{"formula": "MgS", "sg": "R3m", "case": "interstitial H", "xc": "r²SCAN with HSE06 band edges", "(-1/+1) thermodynamic transition level above the valence band edge [eV]": 2.44, "(-1/+1) thermodynamic transition level below the conduction band edge [eV]": 2.09}
{"formula": "CuAu-ordered GaAlAs2", "sg": "P-4m2", "case": "Al vacancy", "xc": "r²SCAN with HSE06 band edges", "remark": "further charges may be stable", "(-1/+1) thermodynamic transition level above the valence band edge [eV]": 0.57, "(-1/+1) thermodynamic transition level below the conduction band edge [eV]": 1.27, "(-2/-1) thermodynamic transition level above the valence band edge [eV]": 0.64, "(-2/-1) thermodynamic transition level below the conduction band edge [eV]": 1.20, "(-3/-2) thermodynamic transition level above the valence band edge [eV]": 1.15, "(-3/-2) thermodynamic transition level below the conduction band edge [eV]": 0.70}
{"formula": "TaPtGa", "sg": "F-43m", "case": "Si on Ga's site", "xc": "HSE06", "remark": "further charges may be stable", "(0/+1) thermodynamic transition level above the valence band edge [eV]": 1.63, "(0/+1) thermodynamic transition level below the conduction band edge [eV]": 0.00}
{"formula": "ordered Ga0.25Al0.75P", "sg": "P-43m", "case": "P_Ga", "xc": "DD-RSH-CAM", "(+1/+2) thermodynamic transition level above the valence band edge [eV]": 1.36, "(+1/+2) thermodynamic transition level below the conduction band edge [eV]": 1.11, "(0/+1) thermodynamic transition level above the valence band edge [eV]": 1.72, "(0/+1) thermodynamic transition level below the conduction band edge [eV]": 0.75, "(-1/0) thermodynamic transition level above the valence band edge [eV]": 2.27, "(-1/0) thermodynamic transition level below the conduction band edge [eV]": 0.20}
{"formula": "LiAgBi2S4", "sg": "P2/m", "case": "V_S, 2m site at (0.24, 0, 0.75)", "xc": "DD-RSH-CAM", "remark": "further charges may be stable", "(0/+2) thermodynamic transition level above the valence band edge [eV]": 0.52, "(0/+2) thermodynamic transition level below the conduction band edge [eV]": 0.70}
{"formula": "baddeleyite-type HfO2", "case": "Zr_Hf-Zr_Hf pair", "xc": "HSE06", "(-1/0) thermodynamic transition level above the valence band edge [eV]": 5.48, "(-1/0) thermodynamic transition level below the conduction band edge [eV]": 0.21}
{"formula": "GaGeO3", "sg": "P-31m", "case": "Ga vacancy", "xc": "HSE06", "(-3/-2) thermodynamic transition level above the valence band edge [eV]": 2.00, "(-3/-2) thermodynamic transition level below the conduction band edge [eV]": 1.93}
{"formula": "DyMoO4Cl", "sg": "C2/m", "case": "V_Cl", "xc": "DD-RSH-CAM", "remark": "further charges may be stable; 4f levels left out", "(0/+1) thermodynamic transition level above the valence band edge [eV]": 3.71, "(0/+1) thermodynamic transition level below the conduction band edge [eV]": 1.52}
{"formula": "3R beta-CuSCN", "case": "N_S", "xc": "r²SCAN with HSE06 band edges", "(-1/0) thermodynamic transition level above the valence band edge [eV]": 0.90, "(-1/0) thermodynamic transition level below the conduction band edge [eV]": 2.52}
{"formula": "HfSiO4", "sg": "I41/amd", "case": "H_i-V_Si pair", "xc": "PBE0", "remark": "the host may rearrange around v_Si–H_i(+1); the host may rearrange around v_Si–H_i(0)", "(0/+1) thermodynamic transition level above the valence band edge [eV]": 2.52}
{"formula": "Ca3Zn3Te2O12", "sg": "Ia-3d", "case": "Te on Zn's site", "xc": "HSE06", "remark": "further charges may be stable", "(+2/+4) thermodynamic transition level above the valence band edge [eV]": 0.84, "(+2/+4) thermodynamic transition level below the conduction band edge [eV]": 3.39, "(+1/+2) thermodynamic transition level above the valence band edge [eV]": 2.99, "(+1/+2) thermodynamic transition level below the conduction band edge [eV]": 1.24, "(0/+1) thermodynamic transition level above the valence band edge [eV]": 3.42, "(0/+1) thermodynamic transition level below the conduction band edge [eV]": 0.81}
{"formula": "BaTi2O5", "sg": "Pnma", "case": "N_O, 4c (0.33, 0.25, 0.07)", "xc": "r²SCAN with HSE06 band edges", "remark": "further charges may be stable", "(+1/+3) thermodynamic transition level above the valence band edge [eV]": 1.61, "(+1/+3) thermodynamic transition level below the conduction band edge [eV]": 2.93, "(0/+1) thermodynamic transition level above the valence band edge [eV]": 1.81, "(0/+1) thermodynamic transition level below the conduction band edge [eV]": 2.72, "(-1/0) thermodynamic transition level above the valence band edge [eV]": 1.99, "(-1/0) thermodynamic transition level below the conduction band edge [eV]": 2.54}
{"formula": "quartz (SiO2)", "sg": "P3221", "case": "N_O-C_O pair", "xc": "PBE0", "remark": "C_O–N_O(-1) has rearranged away from the named sites; C_O–N_O(-1) may not be converged", "(-1/0) thermodynamic transition level above the valence band edge [eV]": 5.64}
{"formula": "anti-K2NiF4-type Ca4Sb2O", "case": "V_Ca, 4c (0, 0.5, 0)", "xc": "r²SCAN+rVV10 with HSE06 band edges", "(-1/0) thermodynamic transition level above the valence band edge [eV]": 0.01, "(-1/0) thermodynamic transition level below the conduction band edge [eV]": 1.53, "(-2/-1) thermodynamic transition level above the valence band edge [eV]": 0.05, "(-2/-1) thermodynamic transition level below the conduction band edge [eV]": 1.49}
{"formula": "PtF4", "sg": "Fdd2", "case": "V_F, Wyckoff 16b, (x, y, z) = (0.12, 0.09, 0.78)", "xc": "DD-RSH-CAM", "(0/+1) thermodynamic transition level above the valence band edge [eV]": 0.71, "(0/+1) thermodynamic transition level below the conduction band edge [eV]": 5.32, "(-1/0) thermodynamic transition level above the valence band edge [eV]": 4.94, "(-1/0) thermodynamic transition level below the conduction band edge [eV]": 1.09}
{"formula": "Ag2SnTeSe2", "sg": "Cmc21", "case": "vanadium substitutional on Sn", "xc": "HSE06", "(-1/0) thermodynamic transition level above the valence band edge [eV]": 0.35, "(-1/0) thermodynamic transition level below the conduction band edge [eV]": 0.39}
{"formula": "stannite Cu2CdSiTe4", "case": "Ni_Cu", "xc": "HSE06", "(0/+1) thermodynamic transition level above the valence band edge [eV]": 0.04, "(0/+1) thermodynamic transition level below the conduction band edge [eV]": 1.25}
{"formula": "C10H8Dy2N4O14S", "sg": "C2/c", "case": "V_N", "xc": "DD-RSH-CAM", "remark": "4f levels left out", "(0/+1) thermodynamic transition level above the valence band edge [eV]": 1.90, "(0/+1) thermodynamic transition level below the conduction band edge [eV]": 4.42, "(-1/0) thermodynamic transition level above the valence band edge [eV]": 4.61, "(-1/0) thermodynamic transition level below the conduction band edge [eV]": 1.71}
{"formula": "GaN", "case": "N_i-P_N pair", "xc": "HSE06", "remark": "P_N–N_i(+5) has rearranged away from the named sites; P_N–N_i(+5) may not be converged; P_N–N_i(+3) has rearranged away from the named sites; the host may rearrange around P_N–N_i(+5)", "(+3/+5) thermodynamic transition level above the valence band edge [eV]": 0.28, "(+3/+5) thermodynamic transition level below the conduction band edge [eV]": 2.91}
{"formula": "MgCd2Te3", "sg": "Cc", "case": "Cd_i", "xc": "HSE06", "remark": "further charges may be stable", "(+1/+2) thermodynamic transition level above the valence band edge [eV]": 1.65, "(+1/+2) thermodynamic transition level below the conduction band edge [eV]": 0.50, "(0/+1) thermodynamic transition level above the valence band edge [eV]": 1.82, "(0/+1) thermodynamic transition level below the conduction band edge [eV]": 0.33}
{"formula": "α-BaCu2Se2", "case": "Cu_i", "xc": "DD-RSH-CAM", "(0/+1) thermodynamic transition level above the valence band edge [eV]": 1.97, "(0/+1) thermodynamic transition level below the conduction band edge [eV]": 0.13, "(-1/0) thermodynamic transition level above the valence band edge [eV]": 2.09, "(-1/0) thermodynamic transition level below the conduction band edge [eV]": 0.01}
{"formula": "amorphous Al2SiO5", "case": "interstitial Ag, mean over sites", "xc": "r2SCAN", "remark": "the same calculation in HSE06 failed its lab check; a learned potential made the glass", "(+1/+2) thermodynamic transition level above the valence band edge [eV]": -0.42, "(0/+1) thermodynamic transition level above the valence band edge [eV]": 3.61, "(-1/0) thermodynamic transition level above the valence band edge [eV]": 3.32, "(-1/+1) thermodynamic transition level above the valence band edge [eV]": 3.47}
{"formula": "Si", "case": "V_Si-Se_Si pair", "xc": "r2SCAN", "(0/+1) thermodynamic transition level above the valence band edge [eV]": 0.32, "(-1/0) thermodynamic transition level above the valence band edge [eV]": 0.81}
{"formula": "Li7NbO6", "sg": "R3", "case": "Nb on Li's site, site 3a at 0 0 0", "xc": "HSE06", "remark": "The perfect crystal gains by a distortion that a defect or a carrier set off in another calculation, so it is probably unstable at 0 K, and these numbers are for the undistorted form", "(0/+1) thermodynamic transition level above the valence band edge [eV]": 4.13, "(0/+1) thermodynamic transition level below the conduction band edge [eV]": 1.23, "(-1/0) thermodynamic transition level above the valence band edge [eV]": 4.44, "(-1/0) thermodynamic transition level below the conduction band edge [eV]": 0.93, "(-2/-1) thermodynamic transition level above the valence band edge [eV]": 5.14, "(-2/-1) thermodynamic transition level below the conduction band edge [eV]": 0.23}
{"formula": "amorphous O-In-Ga-Zn (14.3 at.% In, 14.3 at.% Ga and 14.3 at.% Zn, balance O)", "case": "Tl_In, site-averaged", "xc": "HSE06", "remark": "this method failed its lab check; a learned potential made the glass; the carrier often lies away from the defect", "(0/+1) thermodynamic transition level above the valence band edge [eV]": 0.44, "(0/+1) thermodynamic transition level below the conduction band edge [eV]": 2.25}
{"formula": "C6H4CsNO3", "sg": "P21/c", "case": "Cl_O, Wyckoff 4e, x = 0.14, y = 0.49, z = 0.16", "xc": "r²SCAN+rVV10 with HSE06 band edges", "remark": "further charges may be stable", "(0/+1) thermodynamic transition level above the valence band edge [eV]": 1.80, "(0/+1) thermodynamic transition level below the conduction band edge [eV]": 1.97}
{"formula": "In2Te2Se", "sg": "Cc", "case": "Co_In, Wyckoff site 4a, x = 0.05, y = 0.26, z = 0.51", "xc": "r²SCAN+rVV10 with HSE06 band edges", "(-1/0) thermodynamic transition level above the valence band edge [eV]": 0.35, "(-1/0) thermodynamic transition level below the conduction band edge [eV]": 1.33}
{"formula": "LuNbO4", "sg": "P2/c", "case": "interstitial H", "xc": "HSE06", "(0/+1) thermodynamic transition level above the valence band edge [eV]": 3.93, "(0/+1) thermodynamic transition level below the conduction band edge [eV]": 1.04, "(-1/0) thermodynamic transition level above the valence band edge [eV]": 4.07, "(-1/0) thermodynamic transition level below the conduction band edge [eV]": 0.90}
{"formula": "InSiSe3", "sg": "P-31m", "case": "V_Si", "xc": "HSE06", "remark": "further charges may be stable", "(+1/+2) thermodynamic transition level above the valence band edge [eV]": 0.57, "(+1/+2) thermodynamic transition level below the conduction band edge [eV]": 1.07, "(0/+1) thermodynamic transition level above the valence band edge [eV]": 0.83, "(0/+1) thermodynamic transition level below the conduction band edge [eV]": 0.80, "(-2/0) thermodynamic transition level above the valence band edge [eV]": 1.29, "(-2/0) thermodynamic transition level below the conduction band edge [eV]": 0.34}
{"formula": "Te4O9", "sg": "R-3", "case": "V_Te, site (0.02, 0.28, 0.58), multiplicity 18, Wyckoff letter f", "xc": "r²SCAN+rVV10 with HSE06 band edges", "remark": "further charges may be stable", "(-2/0) thermodynamic transition level above the valence band edge [eV]": 1.88, "(-2/0) thermodynamic transition level below the conduction band edge [eV]": 1.69, "(-4/-2) thermodynamic transition level above the valence band edge [eV]": 2.19, "(-4/-2) thermodynamic transition level below the conduction band edge [eV]": 1.38}
{"formula": "Ca2TiO4", "sg": "Pnma", "case": "V_Ca, Wyckoff site 4a, x = 0, y = 0, z = 0", "xc": "r²SCAN with HSE06 band edges", "remark": "further charges may be stable", "(-2/-1) thermodynamic transition level above the valence band edge [eV]": 2.08, "(-2/-1) thermodynamic transition level below the conduction band edge [eV]": 3.75}
{"formula": "Ga2SbSe4", "sg": "P4/nnc", "case": "V_Sb", "xc": "r²SCAN+rVV10 with HSE06 band edges", "(-2/-1) thermodynamic transition level above the valence band edge [eV]": 1.44, "(-2/-1) thermodynamic transition level below the conduction band edge [eV]": 1.04, "(-3/-2) thermodynamic transition level above the valence band edge [eV]": 1.76, "(-3/-2) thermodynamic transition level below the conduction band edge [eV]": 0.72}